Simulation summary

According to HSE, La_Ca in orthorhombic calcium titanium oxide (CaTi₂O₅) [Pbam, no. 55] (remark: further charges may be stable) has a transition level above valence band (+1/0) of 3.79 eV and a transition level below conduction band (+1/0) of 0.50 eV. According to HSE, Cl_O in triclinic ordered Hf₀.₇₅Zr₀.₂₅O₂ [P1, no. 1] (position 1a, x/a = 0.34, y/b = 0.64, z/c = 0.6) (remark: further charges may be stable) has a transition level above valence band (+1/-1) of 5.15 eV and a transition level below conduction band (+1/-1) of 0.63 eV.